formula  symmetry  system  functional  remark  surface electron affinity (EA) [eV]
Li4BaBi2  R-3m  (10-10) surface, 7.0-Å-thick slab  LDA  doubtful: the cells may differ in a second way, such as a distortion that only some of them made, so their differences needn't come from the stated change  3.16